Computed values

Within r²SCAN, Cu and O on each other's sites in tetragonal CuO (P4_2/mmc) (charge: 0) (remark: ends as another defect, in which an exchanged atom lies far from the site that it was given) is found to have an energy to exchange two nearby atoms of 7.19 eV.
trigonal HgRe2O8 (P-3) was studied in r2SCAN+rVV10, where its energy above hull equals 40 meV/atom, its cohesive energy equals 5.06 eV/atom, its density equals 6.13 g/cm³ and its formation energy with spin-orbit coupling equals -1.445 eV/atom. As measured, HgRe2O8 (phase not stated) has a density of 6.95 g/cm³.
Within r2SCAN+rVV10, orthorhombic HfSn2S4 (Pbam) is found to have a volume of 26.2 Å³/atom.
Within r2SCAN with HSE06's shift, non-crystalline Se64As36 (remark: a learned potential made the glass) is found to have a refractive index at 1550 nm of 2.802.
Within r²SCAN, HoAgTe2 (P-421m) (remark: signs depend on the cell's orientation) is found to have a second-harmonic coefficient (d14) of -3.12 pm/V.
Mn4(P4O13)(PO4)(P2O7) (P-1) was studied in r2SCAN+U, where its elastic constant (C24) equals 6.1 GPa, its elastic constant (C25) equals -2.1 GPa, its elastic constant (C26) equals 12.3 GPa, its elastic constant (C34) equals 20.8 GPa, its elastic constant (C35) equals 12.5 GPa and its elastic constant (C36) equals 10.0 GPa.
Within r2SCAN+rVV10, rhombohedral Na4Ac3NpS8 (R-3m) is found to have a site moments (Np) of 3.67 μB.
Within r2SCAN+rVV10, monoclinic RbHBrCl (Cm) is found to have a hole mass (at 27° from [101]) of 1.6 m_e, a hole mass (along b) of 3.0 m_e and a hole mass (at 18° from [10−1]) of 13 m_e.
Within r²SCAN, ScTiAg4 (P4/mmm) is found to have a bulk modulus of 109 GPa.
The gallium-gallium pair (Ga_In–Ga_In) in bixbyite In2O3 was studied in HSE06, where its net spin moment (charge +1) equals 1 μB and its net spin moment (charge 0) equals 0 μB.
monoclinic ordered In0.4Al0.6P0.4As0.6 (C2) was studied in r²SCAN (remark: doubtful), where its electron effective mass equals 0.33 m_e.
YHf2N3 (P-3m1) was studied in PBEsol with spin–orbit coupling, where its resistivity at 300 K equals 13.0 μΩ cm.
Within r2SCAN+rVV10, K2NaLiSe2 (Ibam) is found to have a field gradient Vzz (Se) of 2.34 ×10²¹ V/m² and a field gradient's asymmetry (Se) of 0.29.
Within r2SCAN+rVV10, monoclinic Ba2CdBiP (P2_1/m) is found to have an energy above hull of 18 meV/atom, a cohesive energy of 3.38 eV/atom, a density of 5.72 g/cm³ and a formation energy with spin-orbit coupling of -0.995 eV/atom.
a Fm-3m NbN(100)/Pm-3m SrTiO3(100) stack was studied in r2SCAN+rVV10, where its shortest distance across equals 2.08 Å and its interface dipole equals -0.63 eV.
A neutral gadolinium vacancy in rhombohedral Gd6IrO12 (R-3) (Gd-rich) was studied in r²SCAN, where its formation energy equals 12.80 eV.
Within r²SCAN, trigonal BaPdSbO6 (P312) is found to have a states at Fermi level with spin-orbit coupling of 0.46 per eV per atom.
Nb5Mo4Pd (P4/mmm) was studied in r²SCAN, where its colour CIELAB (L*) equals 82, its colour CIELAB (a*) equals 3, its colour CIELAB (b*) equals 4 and its colour CIELAB (C*) equals 5.
tetragonal Sc2HfTaRu4 (P4/mmm) was studied in PBEsol, where its formation energy equals -0.65 eV/atom.
A (100) slab of tetragonal SrCuNiP2 (I-4m2) (12.0 Å film) was studied in HSE06, where its work function equals 3.44 eV.
Within BEEF-vdW, tetragonal InCrFCl2 (P4/mmm) is found to have a magnetic moment of 0.80 μB/atom.
rhombohedral ThTiPt4Al2 (R-3m) was studied in r²SCAN, where its field gradient's asymmetry (Th) equals 0.00, its field gradient Vzz (Ti) equals 2.13 ×10²¹ V/m² and its field gradient's asymmetry (Ti) equals 0.00.
cubic BaSrFeSbO6 (F-43m) was studied in r²SCAN, where its magnetic moment equals 0.50 μB/atom.
Within HSE06 with spin–orbit coupling, holes in orthorhombic Ag2GeTe2Se (Cmc2_1) is found to have a Seebeck coefficient at 600 K (doping 1e+18 per cm³) of 464 μV/K, a Seebeck coefficient at 600 K (doping 1e+19 per cm³) of 456 μV/K, a Seebeck coefficient at 600 K (doping 1e+20 per cm³) of 262 μV/K and a Seebeck coefficient at 600 K (doping 1e+21 per cm³) of 81 μV/K.